First-principles data

revPBE run on AsSeI in P21/c, #14 (remark: it relaxed far from the starting structure) finished: a-axis length = 12.792 angstrom, b = 5.052 angstrom, c lattice constant = 17.529 angstrom, lattice angle β = 139.34 deg
r2SCAN+rVV10 run on C4H6DyFO6 in C2/m, (11-1) surface, ending in half a plane of H4O2 over H finished: specific surface energy = 0.4 J/m²
DFT-r2SCAN run on monoclinic yttrium oxytungstate finished: elastic shear modulus = 79 GPa, modulus of elasticity = 205 GPa
r2SCAN and r2SCAN+rVV10 run on SnGe3Se4 in Pm, #6 (remark: signs depend on the cell's orientation) finished: purely electronic Pockels coefficient r33 = 0.45 pm/V, purely electronic Pockels coefficient r11 = -1.06 pm/V, purely electronic Pockels coefficient r51 = 0.42 pm/V, purely electronic Pockels coefficient r13 = 0.40 pm/V, purely electronic Pockels coefficient r62 = -1.48 pm/V, purely electronic Pockels coefficient r53 = -0.06 pm/V
r2SCAN+rVV10 shifted to the HSE06 gap run on NaTe3 in P-3c1 finished: refractive index extrapolated to infinite wavelength = 5.16, electronic contribution to the dielectric constant = 26.6, index of refraction n for 589 nm light = 2.33, long-wavelength refractive-index anisotropy = 0.252, Δn at 589 nm = 0.453, absorption threshold for vertical transitions at α = 1 μm⁻¹ = 0.98 eV
DFT-PBEsol run on In2Al3As5 in Imm2, #44 finished: min. optical phonon freq. at Γ (imag. as negative) = 48.46 1/cm
DFT-r2SCAN run on NiZn3 in I4/mmm, #139 finished: formation energy = -0.2 eV/atom
r2SCAN+rVV10 run on MnGeS3 in P21/c, #14, at 300 K finished: lattice thermal conductivity κL of an individual 100 nm crystallite along the a axis = 0.50 W m-1 K-1, lattice thermal conductivity along the b axis within a single 100 nm grain = 0.75 W m-1 K-1, intragrain lattice thermal conductivity along c for a grain size of 100 nm = 2.9 W m-1 K-1
DFT-r2SCAN run on rhombohedral aluminum carbide(0001) slab in R-3m, #166, Al-terminated, with C beneath, from the bulk band edges finished: surface electron affinity (EA) = 2.4 eV
r2SCAN+rVV10 run on CsAg3Hg2SnAs4Te2Se10 in C2, #5, temperature: 300 finished: phonon thermal conductivity along the c axis at 300 K from r2SCAN Boltzmann transport calculations = 0.29 W m-1 K-1
r2SCAN+rVV10 run on film of Co2MnGe(110) (Fm-3m) on Si3Ge(112) (P-4m2) [diamond structure (110)] (remark: this method failed a lab check: work of separation) finished: interface separation energy = 3.30 J/m²
r2SCAN with HSE06 band edges run on YPd3/ZnO(000-1) (remark: this method failed its lab check) finished: ΦBn = 0.01 eV, ΦBp = 2.49 eV
DFT-r2SCAN run on α-molybdenum monoboride finished: unscreened free-electron (Drude) plasma energy = 5.55 eV, lowest unscreened intraband plasma energy over electric-field directions = 4.78 eV, negative of the ratio of the real to the imaginary part of the permittivity at 633 nm = 0.28, solar-weighted absorptance of an optically thick sample = 35 %, T_lum (film thickness 10 nm) = 18 %, hyperbolic bandwidth = 0.00 eV
DFT-HSE06 run on Y6PtTe3S2 in C2/m, #12 finished: calculated Eg (with SOC) = 0.00 eV
r2SCAN+U shifted to the HSE06 gap run on KV6O11 in P21 finished: calculated E_onset − Eg = 0.06 eV, absorption threshold for vertical transitions at α = 10 μm⁻¹ = 1.73 eV, α_dir(589 nm) = 30 per μm, limiting efficiency of a 0.5-micrometre-thick solar cell based on the direct absorption spectrum = 28.7 %
DFT-r2SCAN run on CaMg5Pd2 in Immm, #71 finished: real relative permittivity (n² − k²) at 633 nm = -15, imaginary relative permittivity (2nk) at 633 nm = 7.3